Calculated properties

Calculations on CuF<sub>2</sub>MnO (P1) with r2SCAN+rVV10 yield a cell volume V of 124.5 Å³ and a number of atoms in the cell of 10.

With PET-MAD-S 1.6 (machine-learned potential), we obtain for cadmium indium telluride (CdIn<sub>2</sub>Te<sub>4</sub>) (Ama2) a cell volume V of 1016 Å³, a number of atoms in the cell of 28 and a volume per atom of 36.28 Å³.

With HSE06 hybrid DFT, we obtain for AlB2-type magnesium diboride (P6/mmm) a cell volume V (Z = 1) of 28.56 Å³.

With MACE-MPA-0 (machine-learned potential), we obtain for NbWCN (Pmm2) a cell volume V (Z = 1) of 42.75 Å³ and a volume per atom of 10.69 Å³.